orthorhombic Nd3IO7 (#20); r²SCAN; cell volume (Z = 4): 682.0 Å³; volume per atom: 15.50 Å³
orthorhombic MgRuGa (#38); r2SCAN+D3(BJ)-ATM; cell volume: 175.5 Å³; number of formula units Z: 4
hexagonal BaAuSi (#187); HSEsol; cell volume: 79.34 Å³; number of formula units Z: 1
cubic AlHf4Se4S4 (#216); r2SCAN+rVV10; cell volume (Z = 4): 1180 Å³